First-principles data

Formula, Symmetry, Theory, Distance between the nearest gold and germanium atoms [Å], Distance between the nearest copper and germanium atoms [Å], Distance between the nearest calcium and germanium atoms [Å]
Ca2CuAu3Ge4, P-4m2, r²SCAN, 2.49, 2.54, 3.23